BaAgAuSiTe4 (C2)
functional: r2SCAN+rVV10
remark: elastically unstable
C11: 62.5 GPa
C12: 19.7 GPa
C13: 23.8 GPa
C22: 34.8 GPa
C23: 20.1 GPa
C33: 60.4 GPa